Computed values

r2SCAN meta-GGA run on BaMg3TiN4 (space group Cm), at 300 K finished: wavenumber below which vibrational modes carry 50% of the heat current = 70 1/cm, wavenumber below which vibrational modes carry 90% of the heat current = 308 1/cm
r2SCAN meta-GGA run on TbBS3 (space group Pna21), at 600 K finished: wavenumber below which vibrational modes carry 50% of the heat current = 42 1/cm, wavenumber below which vibrational modes carry 90% of the heat current = 83 1/cm
r2SCAN meta-GGA run on Sm3AgSiS7 (space group P63), at 600 K finished: wavenumber below which vibrational modes carry 50% of the heat current = 45 1/cm, wavenumber below which vibrational modes carry 90% of the heat current = 95 1/cm
r2SCAN+rVV10 run on Sr2MnAs2 (space group Ibam), at 300 K finished: wavenumber below which vibrational modes carry 50% of the heat current = 48 1/cm, wavenumber below which vibrational modes carry 90% of the heat current = 118 1/cm
r2SCAN meta-GGA run on melilite-type Sr2ZnGe2OS6, at 300 K finished: wavenumber below which vibrational modes carry 50% of the heat current = 37 1/cm, wavenumber below which vibrational modes carry 90% of the heat current = 93 1/cm
r2SCAN+U run on BaCrAsO6 (space group P312), at 300 K finished: wavenumber below which vibrational modes carry 50% of the heat current = 59 1/cm, wavenumber below which vibrational modes carry 90% of the heat current = 183 1/cm
r2SCAN+rVV10 run on Li2BeSiTe4 (space group I-4), at 600 K finished: wavenumber below which vibrational modes carry 50% of the heat current = 33 1/cm, wavenumber below which vibrational modes carry 90% of the heat current = 86 1/cm
r2SCAN meta-GGA run on PtSnO4 (space group I41md), at 600 K finished: wavenumber below which vibrational modes carry 50% of the heat current = 84 1/cm, wavenumber below which vibrational modes carry 90% of the heat current = 186 1/cm
r2SCAN meta-GGA run on 6H-silicon carbide, at 300 K finished: wavenumber below which vibrational modes carry 50% of the heat current = 172 1/cm, wavenumber below which vibrational modes carry 90% of the heat current = 362 1/cm
r2SCAN meta-GGA run on alpha-Fe6Ga5, at 600 K finished: wavenumber below which vibrational modes carry 50% of the heat current = 51 1/cm, wavenumber below which vibrational modes carry 90% of the heat current = 168 1/cm
r2SCAN+rVV10 run on Nb2PS10 (space group P21212), at 300 K finished: wavenumber below which vibrational modes carry 50% of the heat current = 26 1/cm, wavenumber below which vibrational modes carry 90% of the heat current = 100 1/cm
r2SCAN+rVV10 run on Pa2N3Cl (space group C2/m), at 600 K finished: wavenumber below which vibrational modes carry 50% of the heat current = 49 1/cm, wavenumber below which vibrational modes carry 90% of the heat current = 393 1/cm
r2SCAN meta-GGA run on Ag3Sn2Ge3P6 (space group I-43m), at 600 K finished: wavenumber below which vibrational modes carry 50% of the heat current = 34 1/cm, wavenumber below which vibrational modes carry 90% of the heat current = 285 1/cm
r2SCAN meta-GGA run on RbAu(SO4)2 (space group P-1), at 300 K finished: wavenumber below which vibrational modes carry 90% of the heat current = 401 1/cm
r2SCAN+rVV10 run on Ni2P2Se3S3 (space group P1), at 600 K finished: wavenumber below which vibrational modes carry 50% of the heat current = 41 1/cm, wavenumber below which vibrational modes carry 90% of the heat current = 83 1/cm
r2SCAN+U run on Li2NiW2O8 (space group P-1), at 300 K finished: wavenumber below which vibrational modes carry 50% of the heat current = 67 1/cm, wavenumber below which vibrational modes carry 90% of the heat current = 264 1/cm
r2SCAN meta-GGA run on Y3ONSe2 (space group C2/m), at 600 K finished: wavenumber below which vibrational modes carry 50% of the heat current = 68 1/cm, wavenumber below which vibrational modes carry 90% of the heat current = 182 1/cm
r2SCAN+rVV10 run on CrTeS4 (space group P2/m), at 300 K finished: wavenumber below which vibrational modes carry 50% of the heat current = 64 1/cm, wavenumber below which vibrational modes carry 90% of the heat current = 148 1/cm
r2SCAN+U run on vanadium(IV) carbonate (V(CO3)2) (space group P21/c), at 600 K finished: wavenumber below which vibrational modes carry 50% of the heat current = 82 1/cm, wavenumber below which vibrational modes carry 90% of the heat current = 378 1/cm
r2SCAN+U run on chromium(II) phosphate (Cr3(PO4)2) (space group P21/c), at 300 K finished: wavenumber below which vibrational modes carry 50% of the heat current = 71 1/cm, wavenumber below which vibrational modes carry 90% of the heat current = 184 1/cm
r2SCAN+rVV10 run on dysprosium chloride (DyCl3) (space group Cmcm), at 600 K finished: wavenumber below which vibrational modes carry 50% of the heat current = 45 1/cm, wavenumber below which vibrational modes carry 90% of the heat current = 128 1/cm
r2SCAN+rVV10 run on LaY2ScSe6 (space group R3), at 600 K finished: wavenumber below which vibrational modes carry 50% of the heat current = 28 1/cm, wavenumber below which vibrational modes carry 90% of the heat current = 110 1/cm
r2SCAN+rVV10 run on h-boron nitride, at 300 K finished: wavenumber below which vibrational modes carry 50% of the heat current = 242 1/cm, wavenumber below which vibrational modes carry 90% of the heat current = 704 1/cm
r2SCAN meta-GGA run on wurtzite-stannite copper zinc germanium sulfide (space group Pmn21), at 300 K finished: wavenumber below which vibrational modes carry 50% of the heat current = 41 1/cm, wavenumber below which vibrational modes carry 90% of the heat current = 70 1/cm
r2SCAN meta-GGA run on FeSi4P4 (space group P1), at 300 K finished: wavenumber below which vibrational modes carry 50% of the heat current = 108 1/cm, wavenumber below which vibrational modes carry 90% of the heat current = 204 1/cm
r2SCAN+rVV10 run on Ba3InS4Cl (space group I4/mcm), at 300 K finished: wavenumber below which vibrational modes carry 50% of the heat current = 31 1/cm, wavenumber below which vibrational modes carry 90% of the heat current = 142 1/cm
r2SCAN+U run on Ca2VO3 (space group Immm), at 600 K finished: wavenumber below which vibrational modes carry 50% of the heat current = 91 1/cm, wavenumber below which vibrational modes carry 90% of the heat current = 249 1/cm
r2SCAN meta-GGA run on triclinic La2W2O9, at 300 K finished: wavenumber below which vibrational modes carry 50% of the heat current = 51 1/cm, wavenumber below which vibrational modes carry 90% of the heat current = 290 1/cm
r2SCAN+U run on AlCrMoO6 (space group P42nm), at 600 K finished: wavenumber below which vibrational modes carry 50% of the heat current = 102 1/cm, wavenumber below which vibrational modes carry 90% of the heat current = 271 1/cm
r2SCAN meta-GGA run on Ti2Pd2InSb (space group I-42d), at 600 K finished: wavenumber below which vibrational modes carry 50% of the heat current = 51 1/cm, wavenumber below which vibrational modes carry 90% of the heat current = 106 1/cm
r2SCAN+rVV10 run on NaSrAs (space group P-62m), at 300 K finished: wavenumber below which vibrational modes carry 50% of the heat current = 57 1/cm, wavenumber below which vibrational modes carry 90% of the heat current = 116 1/cm
r2SCAN+U run on Mg2VO3 (space group P-3m1), at 600 K finished: wavenumber below which vibrational modes carry 50% of the heat current = 191 1/cm, wavenumber below which vibrational modes carry 90% of the heat current = 360 1/cm